Simulation summary

Calculations on Nb5InCa10O24 [P1] with r²SCAN with the gap of HSE06, with independent particles yield a largest principal value of the long-wavelength refractive index n_∞ of 2.03 and an E_0 (Wemple-DiDomenico model) of 8.9 eV.